Calculated properties

DFT-r2SCAN run on monticellite (CaMgSiO4) (space group Pnma) finished: square root of the per-axis mean-square displacement (MSD) of Ca at 298 K = 0.075 angstrom, square root of the per-axis mean-square displacement (MSD) of Mg at 298 K = 0.078 angstrom, square root of the per-axis mean-square displacement (MSD) of Si at 298 K = 0.065 angstrom, square root of the per-axis mean-square displacement (MSD) of O at 298 K = 0.078 angstrom
DFT-r2SCAN run on Ag2Mg3F8 (space group C2/m) finished: square root of the per-axis mean-square displacement (MSD) of Ag at 298 K = 0.128 angstrom, square root of the per-axis mean-square displacement (MSD) of Mg at 298 K = 0.104 angstrom, square root of the per-axis mean-square displacement (MSD) of F at 298 K = 0.119 angstrom
DFT-r2SCAN run on ZrSnTe (space group P4/nmm) finished: square root of the per-axis mean-square displacement (MSD) of Zr at 298 K = 0.073 angstrom, square root of the per-axis mean-square displacement (MSD) of Sn at 298 K = 0.075 angstrom, square root of the per-axis mean-square displacement (MSD) of Te at 298 K = 0.076 angstrom
r2SCAN+U+rVV10 run on β-TiBr3 finished: square root of the per-axis mean-square displacement (MSD) of Ti at 298 K = 0.139 angstrom, square root of the per-axis mean-square displacement (MSD) of Br at 298 K = 0.158 angstrom
r2SCAN+rVV10 run on ordered InAs0.25P0.75 (space group P-43m) finished: square root of the per-axis mean-square displacement (MSD) of In at 298 K = 0.105 angstrom, square root of the per-axis mean-square displacement (MSD) of As at 298 K = 0.099 angstrom, square root of the per-axis mean-square displacement (MSD) of P at 298 K = 0.098 angstrom
DFT-r2SCAN run on LiBeSb (space group P63mc) finished: square root of the per-axis mean-square displacement (MSD) of Li at 298 K = 0.143 angstrom, square root of the per-axis mean-square displacement (MSD) of Be at 298 K = 0.097 angstrom, square root of the per-axis mean-square displacement (MSD) of Sb at 298 K = 0.078 angstrom
DFT-r2SCAN run on Co5Al4Si (space group P4/mmm) finished: square root of the per-axis mean-square displacement (MSD) of Co at 298 K = 0.060 angstrom, square root of the per-axis mean-square displacement (MSD) of Al at 298 K = 0.061 angstrom, square root of the per-axis mean-square displacement (MSD) of Si at 298 K = 0.064 angstrom
r2SCAN+rVV10 run on SrCaCdP2 (space group Cmc2_1) finished: square root of the per-axis mean-square displacement (MSD) of Sr at 298 K = 0.108 angstrom, square root of the per-axis mean-square displacement (MSD) of Ca at 298 K = 0.096 angstrom, square root of the per-axis mean-square displacement (MSD) of Cd at 298 K = 0.098 angstrom, square root of the per-axis mean-square displacement (MSD) of P at 298 K = 0.094 angstrom
DFT-r2SCAN run on ZnWN2 (space group P6_3mc) finished: square root of the per-axis mean-square displacement (MSD) of Zn at 298 K = 0.081 angstrom, square root of the per-axis mean-square displacement (MSD) of W at 298 K = 0.040 angstrom, square root of the per-axis mean-square displacement (MSD) of N at 298 K = 0.058 angstrom
DFT-r2SCAN run on Sr2SnO4 (space group Pbam) finished: square root of the per-axis mean-square displacement (MSD) of Sr at 298 K = 0.076 angstrom, square root of the per-axis mean-square displacement (MSD) of Sn at 298 K = 0.063 angstrom, square root of the per-axis mean-square displacement (MSD) of O at 298 K = 0.080 angstrom
r2SCAN+rVV10 run on Th3Sb4 (space group I-43d) finished: square root of the per-axis mean-square displacement (MSD) of Th at 298 K = 0.079 angstrom, square root of the per-axis mean-square displacement (MSD) of Sb at 298 K = 0.081 angstrom
DFT-r2SCAN run on Ba2LaAg5S6 (space group C2/m) finished: square root of the per-axis mean-square displacement (MSD) of Ag at 298 K = 0.147 angstrom, square root of the per-axis mean-square displacement (MSD) of Ba at 298 K = 0.105 angstrom, square root of the per-axis mean-square displacement (MSD) of La at 298 K = 0.090 angstrom, square root of the per-axis mean-square displacement (MSD) of S at 298 K = 0.105 angstrom
r2SCAN+rVV10 run on C4H4CuN4O6 (space group Pmna) finished: square root of the per-axis mean-square displacement (MSD) of Cu at 298 K = 0.120 angstrom, square root of the per-axis mean-square displacement (MSD) of C at 298 K = 0.136 angstrom, square root of the per-axis mean-square displacement (MSD) of O at 298 K = 0.182 angstrom, square root of the per-axis mean-square displacement (MSD) of N at 298 K = 0.137 angstrom, square root of the per-axis mean-square displacement (MSD) of H at 298 K = 0.205 angstrom
r2SCAN+rVV10 run on Ba2MgP2 (space group Cmc2_1) finished: square root of the per-axis mean-square displacement (MSD) of Ba at 298 K = 0.104 angstrom, square root of the per-axis mean-square displacement (MSD) of Mg at 298 K = 0.106 angstrom, square root of the per-axis mean-square displacement (MSD) of P at 298 K = 0.099 angstrom
DFT-r2SCAN run on TlTaS3 (space group Pnma) finished: square root of the per-axis mean-square displacement (MSD) of Tl at 298 K = 0.192 angstrom, square root of the per-axis mean-square displacement (MSD) of Ta at 298 K = 0.117 angstrom, square root of the per-axis mean-square displacement (MSD) of S at 298 K = 0.113 angstrom
DFT-r2SCAN run on HfCuSiAs (space group P4/nmm) finished: square root of the per-axis mean-square displacement (MSD) of Hf at 298 K = 0.060 angstrom, square root of the per-axis mean-square displacement (MSD) of Cu at 298 K = 0.092 angstrom, square root of the per-axis mean-square displacement (MSD) of Si at 298 K = 0.068 angstrom, square root of the per-axis mean-square displacement (MSD) of As at 298 K = 0.067 angstrom
DFT-r2SCAN run on YCu2 (space group Imma) finished: square root of the per-axis mean-square displacement (MSD) of Y at 298 K = 0.103 angstrom, square root of the per-axis mean-square displacement (MSD) of Cu at 298 K = 0.109 angstrom
DFT-r2SCAN run on colquiriite-type LiSrAlF6 finished: square root of the per-axis mean-square displacement (MSD) of Li at 298 K = 0.124 angstrom, square root of the per-axis mean-square displacement (MSD) of Sr at 298 K = 0.099 angstrom, square root of the per-axis mean-square displacement (MSD) of Al at 298 K = 0.091 angstrom, square root of the per-axis mean-square displacement (MSD) of F at 298 K = 0.128 angstrom
DFT-r2SCAN run on Na5Y4Si4O16F (space group I-4) finished: square root of the per-axis mean-square displacement (MSD) of Na at 298 K = 0.126 angstrom, square root of the per-axis mean-square displacement (MSD) of Y at 298 K = 0.067 angstrom, square root of the per-axis mean-square displacement (MSD) of Si at 298 K = 0.065 angstrom, square root of the per-axis mean-square displacement (MSD) of O at 298 K = 0.090 angstrom, square root of the per-axis mean-square displacement (MSD) of F at 298 K = 0.102 angstrom
DFT-r2SCAN run on Sr2Ti2As2OF2 (space group I4/mmm) finished: square root of the per-axis mean-square displacement (MSD) of Sr at 298 K = 0.090 angstrom, square root of the per-axis mean-square displacement (MSD) of Ti at 298 K = 0.082 angstrom, square root of the per-axis mean-square displacement (MSD) of As at 298 K = 0.081 angstrom, square root of the per-axis mean-square displacement (MSD) of O at 298 K = 0.094 angstrom, square root of the per-axis mean-square displacement (MSD) of F at 298 K = 0.098 angstrom
r2SCAN+rVV10 run on Sr2Ca2As2O (space group I4/mmm) finished: square root of the per-axis mean-square displacement (MSD) of Sr at 298 K = 0.098 angstrom, square root of the per-axis mean-square displacement (MSD) of Ca at 298 K = 0.091 angstrom, square root of the per-axis mean-square displacement (MSD) of As at 298 K = 0.087 angstrom, square root of the per-axis mean-square displacement (MSD) of O at 298 K = 0.091 angstrom
DFT-r2SCAN run on ramsdellite TiO2 (space group Pnma) finished: square root of the per-axis mean-square displacement (MSD) of Ti at 298 K = 0.077 angstrom, square root of the per-axis mean-square displacement (MSD) of O at 298 K = 0.076 angstrom
DFT-r2SCAN run on TaRh2 (space group Pnma) finished: square root of the per-axis mean-square displacement (MSD) of Ta at 298 K = 0.063 angstrom, square root of the per-axis mean-square displacement (MSD) of Rh at 298 K = 0.068 angstrom
r2SCAN+U run on 6H-Ba3CoSb2O9 finished: square root of the per-axis mean-square displacement (MSD) of Ba at 298 K = 0.088 angstrom, square root of the per-axis mean-square displacement (MSD) of Co at 298 K = 0.071 angstrom, square root of the per-axis mean-square displacement (MSD) of Sb at 298 K = 0.062 angstrom, square root of the per-axis mean-square displacement (MSD) of O at 298 K = 0.102 angstrom
r2SCAN+rVV10 run on CsAl(NH2)4 (space group P4/n) finished: square root of the per-axis mean-square displacement (MSD) of Cs at 298 K = 0.158 angstrom, square root of the per-axis mean-square displacement (MSD) of Al at 298 K = 0.123 angstrom, square root of the per-axis mean-square displacement (MSD) of N at 298 K = 0.166 angstrom, square root of the per-axis mean-square displacement (MSD) of H at 298 K = 0.205 angstrom
DFT-r2SCAN run on Ba4InIrO8 (space group Cmmm) finished: square root of the per-axis mean-square displacement (MSD) of Ba at 298 K = 0.084 angstrom, square root of the per-axis mean-square displacement (MSD) of In at 298 K = 0.064 angstrom, square root of the per-axis mean-square displacement (MSD) of Ir at 298 K = 0.058 angstrom, square root of the per-axis mean-square displacement (MSD) of O at 298 K = 0.101 angstrom
r2SCAN+rVV10 run on CaC2O4·3H2O (space group P-1) finished: square root of the per-axis mean-square displacement (MSD) of Ca at 298 K = 0.108 angstrom, square root of the per-axis mean-square displacement (MSD) of H at 298 K = 0.189 angstrom, square root of the per-axis mean-square displacement (MSD) of C at 298 K = 0.114 angstrom, square root of the per-axis mean-square displacement (MSD) of O at 298 K = 0.144 angstrom
DFT-r2SCAN run on BaBi2Mo4O16 (space group C2/c) finished: square root of the per-axis mean-square displacement (MSD) of Ba at 298 K = 0.117 angstrom, square root of the per-axis mean-square displacement (MSD) of Bi at 298 K = 0.102 angstrom, square root of the per-axis mean-square displacement (MSD) of Mo at 298 K = 0.094 angstrom, square root of the per-axis mean-square displacement (MSD) of O at 298 K = 0.119 angstrom
DFT-r2SCAN run on AgZn2F5 (space group Cmcm) finished: square root of the per-axis mean-square displacement (MSD) of Ag at 298 K = 0.152 angstrom, square root of the per-axis mean-square displacement (MSD) of Zn at 298 K = 0.102 angstrom, square root of the per-axis mean-square displacement (MSD) of F at 298 K = 0.133 angstrom
r2SCAN+rVV10 run on AuPClF3 (space group Pnma) finished: square root of the per-axis mean-square displacement (MSD) of Au at 298 K = 0.160 angstrom, square root of the per-axis mean-square displacement (MSD) of P at 298 K = 0.157 angstrom, square root of the per-axis mean-square displacement (MSD) of Cl at 298 K = 0.182 angstrom, square root of the per-axis mean-square displacement (MSD) of F at 298 K = 0.192 angstrom
r2SCAN+U run on calcite-type VBO3 (space group R-3c) finished: square root of the per-axis mean-square displacement (MSD) of V at 298 K = 0.055 angstrom, square root of the per-axis mean-square displacement (MSD) of B at 298 K = 0.064 angstrom, square root of the per-axis mean-square displacement (MSD) of O at 298 K = 0.068 angstrom
DFT-r2SCAN run on YCuSe2 (space group P3m1) finished: square root of the per-axis mean-square displacement (MSD) of Y at 298 K = 0.093 angstrom, square root of the per-axis mean-square displacement (MSD) of Cu at 298 K = 0.122 angstrom, square root of the per-axis mean-square displacement (MSD) of Se at 298 K = 0.091 angstrom